| formula | space group | functional | remark | result |
|---|---|---|---|---|
| tetragonal Al2InAs3 | I-4m2 | GFN1-xTB (tight binding) | doubtful: it relaxed to a cell whose proportions differ from the given one's by over 8% | unit cell volume (12 atoms) 275.9 Å³ |
| Sn3SeTe2 | P-3m1 | DFT (PBEsol) | - | unit-cell volume (6 atoms) 176.5 Å³; volume per atom 29.42 Å³ |
| orthorhombic Co4MnLa | Cmmm | DFT (PBE) | - | unit-cell volume 183.0 Å³; number of formula units Z 2 |
| orthorhombic SnHgS2 | Amm2 | r2SCAN+rVV10 | - | conventional cell volume 181.4 Å³; number of formula units Z 2; volume per atom 22.67 Å³ |
| Cr | Im-3m | DFT (PBE) | - | cell volume 22.79 Å³; number of atoms in the cell 2; volume per atom 11.39 Å³ |
| rock-salt NaCl | Fm-3m | DFT-LDA | - | cell volume V (Z = 4) 163.0 Å³ |
| triclinic Cr10WMn | P-1 | DFT (PBEsol) | - | unit cell volume (12 atoms) 138.1 Å³ |
| ScNbO4 | Cmc21 | r2SCAN+rVV10 | - | unit cell volume 299.9 Å³; number of atoms in the cell 24 |
| rhombohedral Al4TeSeS2 | R3m | vdW-DF3-opt2 | - | unit cell volume (hexagonal axes) 594.9 Å³; number of formula units Z 3 |
| tetragonal InMg3Zn2Nb6 | I4mm | DFT (r2SCAN) | - | volume of the conventional unit cell 429.9 Å³; number of atoms in the cell 24 |
| orthorhombic Cu5Pt | Cmmm | MACE-MPA-0 (machine-learned potential) | - | unit cell volume (Z = 2) 152.3 Å³ |
| Magnéli phase V7O13 | - | r2SCAN+U+rVV10 | - | unit cell volume 398.8 Å³; number of atoms in the cell 40; volume per atom 9.970 Å³ |
| V8CrAu2Al | Pmmm | DFT (PBE) | - | unit-cell volume 338.4 Å³; number of formula units Z 2 |
| rhombohedral Sb2Te3 | R-3m | r2SCAN0 | - | cell volume (hexagonal axes) 508.6 Å³; number of atoms in the cell 15; volume per atom 33.91 Å³ |
| cubic perovskite TiSrO3 | - | DFT (PBE) | - | unit cell volume 61.28 Å³; number of formula units Z 1 |
| monoclinic ordered Sn0.5Ge0.25Si0.25 | C2 | LAK | - | unit cell volume (16 atoms) 467.0 Å³; volume per atom 29.19 Å³ |
| Heusler Zn2AuAg | - | DFT (r2SCAN) | - | unit cell volume (16 atoms) 248.0 Å³ |
| tetragonal BiIn2P | I-42d | r2SCAN+rVV10 | - | unit cell volume 495.7 Å³; number of formula units Z 4; volume per atom 30.98 Å³ |
| rhombohedral MnLiC2O6 | R-3 | PBE+U | - | cell volume V (hexagonal axes, Z = 3) 298.5 Å³ |
| rhombohedral Hg6MgS7 | R3m | PET-OMAD-S (machine-learned potential) | - | conventional cell volume (hexagonal axes) 1046 Å³; number of formula units Z 3; volume per atom 24.90 Å³ |
| hexagonal ZrTaN2 | P-62m | DFT (r2SCAN) | - | unit cell volume (12 atoms) 138.0 Å³; volume per atom 11.50 Å³ |
| monoclinic ordered Ge1.5Sn0.5SiN4 | Pm | DFT (r2SCAN) | - | unit cell volume 172.8 Å³; number of atoms in the cell 14; volume per atom 12.35 Å³ |
| triclinic CaSrBa2Se3S | P1 | DFT (r2SCAN) | - | unit-cell volume 505.9 Å³; number of formula units Z 2; volume per atom 31.62 Å³ |
| tetragonal Ni2PtPd | P4mm | EAM (force field) | - | unit-cell volume 51.15 Å³; number of atoms in the cell 4; volume per atom 12.79 Å³ |